GFN1-xTB (tight binding) predicts that AlGa3P4 (P3m1) (+5.4% shear strain between [0001] and [1-100]) has a lowest optical phonon frequency at Γ (imaginary shown as negative) of 56.89 cm^-1. r2SCAN+rVV10 predicts that H4Si9O16 (I-4, No. 82) has an E_f of -2.5 eV per atom. r2SCAN+rVV10 with HSE06 band edges predicts that the orthorhombic BaCu2Se2(001)/monoclinic Ba3P14(10-1) heterointerface has a hole barrier from BaCu2Se2 into Ba3P14 of 0.75 eV and an electron barrier from Ba3P14 into BaCu2Se2 of 0.00 eV. DFT (r2SCAN) predicts that Ba2AgRhO6 (I4/m, No. 87) has an Ag 4d projected DOS at the Fermi level (states/eV per Ag atom) of 0.50, a Ba 5d projected DOS at the Fermi level (states/eV per Ba atom) of 0.011, a Rh 4d projected DOS at the Fermi level (states/eV per Rh atom) of 0.23 and an O 2p projected DOS at the Fermi level (states/eV per O atom) of 0.18. DFT (r2SCAN) predicts that Mg4RhIrSn2 (P-6m2) has a R(450 nm) of 40 %, a R(550 nm) of 48 %, a R(633 nm) of 55 % and a R(650 nm) of 54 %. DFT (r2SCAN) gives Ti2VW (F-43m, No. 216) an abs(m_spin) on V (SOC) of 1.13 Bohr magnetons, an abs(m_spin) on W (SOC) of 0.43 Bohr magnetons and a total spin moment (SOC included) of 2.39 μB per formula unit. DFT-PBEsol gives Pt3Rh (Pm-3m, No. 221) a lowest optical phonon frequency at Γ (imaginary shown as negative) of 132.8 cm^-1. DFT (r2SCAN) gives a Cu/InP(001) Schottky junction an interfacial energy of 0.922 J m-2. vdW-DF3-opt2 gives Cs3Au2Br (Immm, No. 71) (at 1 GPa) a calculated E_gap of 2.4 eV. DFT (r2SCAN) gives LaLu3Pd2 (P4/mmm, No. 123) a density ρ of 9.87 g/cm³, an energy relative to the most stable decomposition products of 49 meV per atom, a cohesive energy of the solid of 4.78 eV per atom and a density of states at the Fermi level of 0.88 per eV per atom. DFT (r2SCAN) gives CaLu2O4 (Pnma, No. 62) a bulk elastic modulus of 127 GPa. DFT-PBEsol predicts that ordered Ta0.5Nb0.5Mo5 (C2/m, No. 12) has a polycrystalline P-wave velocity of 6.226 km/s, a vt (polycrystal) of 3.280 km/s and an elastic Debye temperature θD of 436.5 K. hybrid DFT (HSE06) predicts that Ga7As4Sb3 (R3m, No. 160) (at 2 GPa) has a calculated direct gap Eg,dir of 0.316 eV. MS1 predicts that RuCuGa2 (P4/mmm) (remark: doubtful) has a ⟨vF⟩ of 5.952 10⁵ m/s. DFT (r2SCAN) gives Mg2In2Sn3 (Cmmm, No. 65) an ε″ (interband, 0.5 eV) of 190, an ε″ (interband, 0.75 eV) of 111, an ε″ (interband, 1 eV) of 60, an ε″ (interband, 1.25 eV) of 46, an ε″ (interband, 1.5 eV) of 35 and an ε″ (interband, 2 eV) of 23. DFT (r2SCAN) predicts that BaAuGe3 (I4mm) has an electron-phonon coupling parameter λep of 0.40, a percentage of the electron-phonon coupling constant λ from the three lowest branches of 22 %, a superconducting Tc of 0.25 K, a Tc^aniso of 0.28 K, a superconducting transition temperature from the McMillan formula of 0.30 K and an Allen-Dynes superconducting critical temperature of 0.30 K. DFT (r2SCAN) gives Mn2FeRh4Sb (I4/mmm, No. 139) an E_f of -0.4 eV per atom. r2SCAN+U predicts that Gd2Mo3O12 (C2/c, No. 15) has an E_f of -2.6 eV per atom. r2SCAN + SOC predicts that Sr2NiF8 (C2/m, No. 12) has an Eg (r2SCAN+SOC) of 1.57 eV. PET-MAD-S 1.6 (machine-learned potential) predicts that CsGaPH (P3m1, No. 156) (remark: without LO-TO splitting) has a top zone-centre optical mode of 1646 cm^-1. hybrid DFT (HSE06) predicts that SrBiIn2O6 (R3, No. 146) has a calculated direct gap Eg^dir of 1.31 eV and a calculated band gap with SOC of 0.95 eV. hybrid DFT (HSE06) predicts that CaAg2Sn (Fm-3m, No. 225) has a calculated E_gap of 0.0 eV. DFT (r2SCAN) predicts that β-ZnMoO4 has a r2SCAN Boltzmann-transport lattice thermal conductivity κl along the best-conducting direction at room temperature of 5.39 W/m·K. r2SCAN + SOC gives electrons in the conduction band of ZnAlON (Pca21, No. 29) a Seebeck coefficient at 600 K and a carrier concentration of 1e+18 cm⁻³ of -423 μV K⁻¹, a Seebeck coefficient at 600 K and a carrier concentration of 1e+19 cm⁻³ of -231 μV K⁻¹ and a Seebeck coefficient at 600 K and a carrier concentration of 1e+20 cm⁻³ of -81 μV K⁻¹. hybrid DFT (HSE06) gives ZnBeTe2 (P-4m2, No. 115) a calculated E_gap of 2.5 eV. r2SCAN and HSE06 gives GdMoO4F (P21/c) an ε_inf of 3.37, a vibrational part of the static dielectric constant of 6.84, an optical index n of 1.84, a linear birefringence of 0.045, an optical reflectivity at photon energies below Eg of 0.087 and an electronic polarizability αe of 10.7 Å³ per formula unit. r2SCAN+rVV10 predicts that the (001) surface of VO(PO4) (P4/n, No. 85) (terminated by O over 4 O, from the bulk band edges) has a surface electron affinity χ of 6.1 eV. r2SCAN + SOC predicts that valence-band holes in AgAl(SO4)2 (C2/m, No. 12) (remark: The holes are so heavy that they may hop rather than move in bands, which the calculation assumes) has a Seebeck coefficient at room temperature and a carrier concentration of 1e+18 cm⁻³ of 763 μV K⁻¹, a Seebeck coefficient at room temperature and a carrier concentration of 1e+19 cm⁻³ of 565 μV K⁻¹, a Seebeck coefficient at room temperature and a carrier concentration of 1e+20 cm⁻³ of 366 μV K⁻¹ and a Seebeck coefficient at room temperature and a carrier concentration of 1e+21 cm⁻³ of 170 μV K⁻¹. r2SCAN+U gives BaTa2V2O11 (R-3m, No. 166) a modulus of rigidity (G) of 44 GPa and an elastic modulus (E) of 114 GPa. DFT (r2SCAN) predicts that Nb5ZnB2 (I4/mcm, No. 140) has a R(450 nm) of 53 %, a R(550 nm) of 52 %, a R(633 nm) of 55 % and a R(650 nm) of 56 %. DFT (r2SCAN) gives TiIr2Cu (P4/mmm, No. 123) a saturation magnetisation μ_0M_s of 0.075 T and a spin polarisation at the Fermi level of -35 %. r2SCAN+rVV10 predicts that PtGaSbS6 (P2/c, No. 13) (no spin) has a density ρ of 5.16 g/cm³ and a cohesive energy of the solid of 3.78 eV per atom.